Ca5MgP4 (Pmn2_1) by r2SCAN+rVV10 => lowest optical phonon frequency ω_opt(Γ) 52 1/cm, maximum zone-center phonon frequency with LO-TO splitting 383 1/cm
Na5Mn6P6 (Cmm2) by r²SCAN => density 3.17 g/cc, energy above the lowest-energy combination of other phases 33 meV/atom, atomization energy per atom 3.31 eV atom⁻¹, DOS at E_F 0.26 per eV per atom
K3CaIrH6 (P312) by r²SCAN => formation enthalpy -0.40 eV atom⁻¹
magnesium orthosilicate (Cmc2_1) by HSE06 => formation enthalpy -2.72 eV atom⁻¹; vs measured: Mg2SiO4 (Pnma): formation enthalpy = -2174 kJ/mol (298 K)